{"compound": "TiFe6Ge", "space_group": "P4/mmm", "method": "r2SCAN meta-GGA", "states at the Fermi level [per eV per atom]": 0.58}
{"compound": "Pd2Ba3Sb4", "space_group": "C2/m", "method": "r2SCAN+rVV10", "states at the Fermi level [per eV per atom]": 0.38}